Calculated properties

We ran DFT-r2SCAN on Fe₂Pt [No. 141] and found that its total spin moment is 6.37 μB per formula unit.
We ran r2SCAN+U on CsNpO2(CO3) [P63/mmc] and found that its total spin moment is 2.0 μB per formula unit.
We ran PBEsol+SOC on WV₃S₆Te₂ [No. 156] (remark: another spin order may be lower) and found that its total spin moment is 2.35 μB per formula unit.
When Cr2TiO8 [P213] is calculated with r2SCAN+rVV10, the total spin moment is 0.00 μB per formula unit.
We ran r2SCAN+U on CoMnO₄ [No. 15] and found that its total spin moment is 0.00 μB per formula unit.
When LuMnCo [No. 74] is calculated with DFT-PBEsol (remark: not the ground state), the total spin moment is 1.34 μB per formula unit.
When Sc₂Ti₂Fe₂P₃ [No. 38] is calculated with DFT-r2SCAN, the total spin moment is 0.00 μB per formula unit.
When Fe₂Co₂Pd₃Ni [No. 10] is calculated with PW91 (remark: another spin order may be lower), the total spin moment is 11.49 μB per formula unit.